compound	space group	functional	remark	ΔH_mix relative to La2Ni2O5 (C2/c) and La2Co2O5 (C2/c) [meV per atom]
La4CoNi3O10	P-1	r2SCAN	doubtful: the cells may be in different spin or electronic states, so their differences needn't come from the stated change	1.052